Computed values

Crystal & Symmetry & Method & Remark & Result \\
\hline
K2LiInF6 & Fm-3m & r2SCAN & - & conventional cell volume 552.8 Å³; number of formula units Z 4 \\
Be2TaVP2 & P-6m2 & MACE-MPA-0 (machine-learned potential) & doubtful: it relaxed to a cell whose proportions differ from the given one's by over 8% & conventional cell volume (6 atoms) 64.53 Å³; volume per atom 10.75 Å³ \\